HSE06 predicts that Mg4Te3Se (P-4m2) has a formation energy of -1.1 eV/atom.

r²SCAN gives orthorhombic TbZn3 (No. 62) a formation energy of -0.4 eV/atom.

r2SCAN+U gives Na5CeO4 (C2/m) a formation energy of -2.0 eV/atom.

LDA gives orthorhombic Ni4Mn3Cu (No. 42) (remark: doubtful: it includes the strain energy of another functional's geometry) a formation energy of 0.3 eV/atom.

r²SCAN gives monoclinic Lu2HgO4 (No. 12) a formation energy of -2.9 eV/atom.

r²SCAN gives Hf4CrCN4 (I4mm) (remark: doubtful: it includes the strain energy of another functional's geometry) a formation energy of -1.6 eV/atom.

r²SCAN gives Ba2CoIn (R3m) a formation energy of 0.1 eV/atom.

r2SCAN+U predicts that a disordered solid solution of GdVxTi1−xO3 (x = 0.75) (No. 62) has a formation energy of -3.3 eV/atom.